First-principles data

| compound | symmetry | theory | result |
|---|---|---|---|
| Y2RuPt | P4/mmm | r2SCAN | principal component of the electric field gradient at the yttrium site 2.66 ×10²¹ V/m²; asymmetry parameter η of the Y EFG tensor 0.00; principal component of the electric field gradient at the ruthenium site 2.66 ×10²¹ V/m²; asymmetry parameter η of the Ru EFG tensor 0.00; magnitude of CQ(Ru) 29.6 MHz; highest-frequency Ru NQR line 8.87 MHz |
| tetragonal Zr2MoRu | P4/mmm | r2SCAN | principal component of the electric field gradient at the molybdenum site 4.42 ×10²¹ V/m²; asymmetry parameter η of the Mo EFG tensor 0.00; magnitude of CQ(Mo) 2.35 MHz; highest-frequency Mo NQR line 0.706 MHz; principal component of the electric field gradient at the ruthenium site -3.37 ×10²¹ V/m²; asymmetry parameter η of the Ru EFG tensor 0.00 |
| tetragonal Rh3PdZn4 | P4/mmm | r2SCAN | principal component of the electric field gradient at the palladium site -2.22 ×10²¹ V/m²; asymmetry parameter η of the Pd EFG tensor 0.00; magnitude of CQ(Pd) 35.4 MHz; highest-frequency Pd NQR line 10.6 MHz |
| D022-MgAl3 | I4/mmm | r2SCAN | principal component of the electric field gradient at the magnesium site -0.22 ×10²¹ V/m²; asymmetry parameter η of the Mg EFG tensor 0.00; magnitude of CQ(Mg) 1.07 MHz; highest-frequency Mg NQR line 0.320 MHz |